rocksalt ZnS (Fm3̄m); DFT-r2SCAN; cell volume 129.8 Å³; number of formula units Z 4
W₄Mg₃La₆N₁₆ (I4̄3d); DFT-r2SCAN; cell volume 1797 Å³; number of atoms in the cell 116
Co (Im3̄m); DFT-r2SCAN; cell volume (2 atoms) 22.14 Å³; volume per atom 11.07 Å³
Rb₂Cs₂OIBr (I4mm); r2SCAN+D3(BJ)-ATM; cell volume 566.2 Å³; number of formula units Z 2
SnCa₆O₈ (Fm3̄m); DFT-r2SCAN; cell volume 863.4 Å³; number of formula units Z 4
Cu₂Tl₂SeS₃ (C2); DFT-r2SCAN; cell volume 369.4 Å³; number of formula units Z 2; volume per atom 23.09 Å³
Cd₂Ag₂I₅Cl (Cm); DFT-PBEsol; cell volume 681.1 Å³; number of formula units Z 2
InPd₃Ti (C2/c); DFT-r2SCAN; cell volume (Z = 4) 318.6 Å³; volume per atom 15.93 Å³
Be₂SSe (P4̄m2); DFT-PBEsol; cell volume 62.33 Å³; number of formula units Z 1; volume per atom 15.58 Å³
Ru₂Nb₃Ta (Amm2); DFT-r2SCAN; cell volume 198.3 Å³; number of formula units Z 2
1T-HfSe2 (P-3m1); r2SCAN+D4; cell volume (3 atoms) 77.16 Å³; volume per atom 25.72 Å³
Cu₅Sr (Cmcm); DFT-r2SCAN; cell volume 388.6 Å³; number of atoms in the cell 24; volume per atom 16.19 Å³
cubic SnSrO₃ (Pm3̄m); DFT-PBEsol; cell volume 69.67 Å³; number of formula units Z 1
alpha-Al2O3 (R-3c); PET-MAD-S 1.6 (machine-learned potential); cell volume (hexagonal axes, 30 atoms) 255.4 Å³; volume per atom 8.514 Å³
Ni₄CoY (P6/mmm); DFT-r2SCAN; cell volume 241.4 Å³; number of formula units Z 3
ScInAu₂F₆ (Fm3̄m); DFT-PBEsol; cell volume (Z = 4) 584.8 Å³; volume per atom 14.62 Å³